Calculated properties

When an interstitial H atom in monoclinic Na2Ge3P3 in C2/m (Δμ at the growth limit of lowest defect ΔH_f) is calculated with r2SCAN with HSE06 band edges, the defect formation energy of the +1 charge state for E_F at the valence band edge is 0.32 eV and the defect formation energy of the -1 charge state for E_F at the valence band edge is 3.03 eV.
We ran r2SCAN with HSE06 band edges on F incorporated on the O sublattice in triclinic W2CuYO8 in P-1 (Wyckoff 2i, x = 0.49, y = 0.27, z = 0.07, growth conditions giving the defect its lowest formation energy) and found that its midgap formation energy is 1.52 eV.
When cubic TaAg3Te4 in P-43m is calculated with HSE06+SOC, the S (undoped, 900 K) is 522 μV K⁻¹.
We ran r2SCAN meta-GGA on a neutral Cl-site vacancy in trigonal CdTlSbCl6 in P312 (27-site supercell, all Δμ = 0 relative to the elemental phases) and found that its formation energy E_f is 2.69 eV.
When monoclinic Sn2Au2Sr3 in C2/m is calculated with r2SCAN meta-GGA (remark: metallic, and in good metals electrons carry most of the heat), the ratio of bulk modulus to shear modulus is 2.01, the longitudinal speed of sound is 3.20 km/s, the transverse sound velocity is 1.75 km/s, the average sound velocity is 1.95 km/s, the T_D is 185 K and the κ_L,min is 0.38 W m-1 K-1.
When cubic ordered Hf0.25Ti0.75N in Pm-3m is calculated with r2SCAN meta-GGA, the mean coefficient of linear thermal expansion at 1000 K is 10.2 ×10⁻⁶ K⁻¹ and the mean coefficient of linear thermal expansion at 1300 K is 10.4 ×10⁻⁶ K⁻¹.
When tetragonal AlAgSiSe4 in I-4 is calculated with r2SCAN meta-GGA, the lowest optical-branch frequency at the BZ center (negative for an imaginary mode) is 50.52 cm^-1, the mean high-frequency relative permittivity is 6.219 and the zero-frequency electronic refractive index (directional average) is 2.494.
When monoclinic silver tellurite (Ag2TeO3) in C2/m is calculated with r2SCAN+rVV10, the hole DOS mass m_dh is 4.7 m_e, the effective valence band density of states (300 K) is 2.6e+20 per cm³ and the energy offset between the first and second valence bands is 0.02 eV.
When trigonal Al3GaN3Sb in P3m1 is calculated with r2SCAN+rVV10, the lowest optical-branch frequency at the BZ center (negative for an imaginary mode) is 37.96 cm^-1.
We ran r2SCAN+D3(BJ) on ZrSn2S2Se4 in C2/m and found that its unit-cell parameter a is 14.14 Å, its b is 3.756 Å, its unit cell dimension c is 8.840 Å, its crystal density is 5.185 g/cc, its mean nearest-neighbour (NN) spacing is 2.639 Å and its lattice angle β of the conventional cell is 104.8 °.
We ran r2SCAN meta-GGA on PuHO in P4/nmm and found that its electron mass m* in the basal (ab) plane is 3.2 m_e and its electron m* (∥ c) is 1.8 m_e.
We ran r2SCAN meta-GGA on orthorhombic Ru2GeSb in Pmc21 and found that its real part of the dielectric function at 633 nm is 16 and its ε_2 at 633 nm is 18.